First-principles data

formula  symmetry  system  theory  result
VMgO2  I4_1/amd, no. 141  -  HSE06 hybrid DFT  average volume per atom 10 Å3/atom
La2Pd4Ge3P  P-4m2  -  r2SCAN meta-GGA  interband ε2 averaged over 800–2500 nm 30
RhNiTa  P6_3/mmc, no. 194  -  r2SCAN meta-GGA  avg. Bader charge (Ta) 1.47 e; avg. Bader charge (Ni) -0.65 e; avg. Bader charge (Rh) -0.83 e
Sn2In2RbBr7  Imm2, no. 44  -  r²SCAN+rVV10  E above hull 78 meV/atom; atomization energy per atom 2.90 eV/atom; density 4.19 g cm⁻³; heat of formation with spin-orbit effects included -0.937 eV/atom
Al3Co2  I4/mmm, no. 139  under an applied pressure of 3 GPa  r2SCAN meta-GGA  average volume per atom 12 Å3/atom
Pb2CdS3  Imm2  -  r²SCAN + spin-orbit coupling  spin splitting ΔEVB 1 meV; magnitude of the conduction-band spin splitting 0.00 meV; spin-splitting parameter α of the conduction band 0.12 eV Å
Ruddlesden-Popper ZrBa2O4  -  -  r2SCAN meta-GGA  softest optical mode frequency at q = 0 (negative if unstable) 82.54 cm-1; direction-averaged optical dielectric constant 4.152; orientationally averaged refractive index in the long-wavelength limit 2.038; extraordinary minus ordinary refractive index 0.032
In3RhCa3Ge2  P-62m, no. 189  -  r2SCAN meta-GGA  first-neighbor distance r(Rh–In) 2.82 Å; first-neighbor distance r(In–Ge) 2.84 Å; first-neighbor distance r(Ca–Rh) 3.04 Å
film of HfW2(100) [Fd-3m] on NaCl(100) [Fm-3m]  -  -  r²SCAN+rVV10  shortest interatomic distance across the interface 2.56 Å; interface dipole (ID) 0.99 eV
YNiSb  P63mc  -  r2SCAN meta-GGA  abs. cross section per particle volume (small sphere in water, 400–700 nm) 13 μm²/μm³; abs. cross section per particle volume (small sphere in water, 700–1350 nm) 2.2 μm²/μm³
MoZrN2(10-15)  P6_3/mmc, no. 194  -  r2SCAN meta-GGA  WF 3.7 eV
InBiBaBr6  P-31c, no. 163  -  r²SCAN+rVV10  avg. Bader charge (Ba) 1.58 e; avg. Bader charge (Bi) 1.52 e; avg. Bader charge (In) 0.78 e; avg. Bader charge (Br) -0.65 e
Y0.5Sc0.5VO4  I41/a  random alloy  HSE06 hybrid DFT  bandgap calculated with spin–orbit coupling (SOC) 4.15 eV; computed bandgap bowing coefficient b 0.16 eV
MnMg2B6  Pbam, no. 55  -  r2SCAN meta-GGA  mean Mg Bader volume 4.8 Å3; mean Mn Bader volume 9.7 Å3; mean B Bader volume 10.2 Å3
Ca3Ag2Zn  Cmmm  -  r2SCAN meta-GGA  R(450 nm) 48 %; R(550 nm) 51 %; R(633 nm) 57 %; R(650 nm) 59 %
Sr5Se4S  I4/mmm  electrons  r²SCAN + spin-orbit coupling  900 K Seebeck coefficient when doped to 1e+18 carriers per cubic centimeter -634 μV/K; 900 K Seebeck coefficient when doped to 1e+19 carriers per cubic centimeter -436 μV/K; 900 K Seebeck coefficient when doped to 1e+20 carriers per cubic centimeter -244 μV/K; 900 K Seebeck coefficient when doped to 1e+21 carriers per cubic centimeter -85 μV/K